crystal, symmetry, method, result
HfNbMnCo, F-43m, SevenNet-0 (machine-learned potential), volume of the conventional unit cell 238.3 Å³; number of formula units Z 4
orthorhombic iridium monosilicide, -, r2SCAN meta-GGA, volume of the conventional unit cell (8 atoms) 113.1 Å³; volume per atom 14.14 Å³
YAl2GaN4, Pmm2, r2SCAN meta-GGA, volume of the conventional unit cell 98.49 Å³; number of formula units Z 1
titanium trialuminide, C2/m, DFT-LDA, volume of the conventional unit cell (16 atoms) 250.5 Å³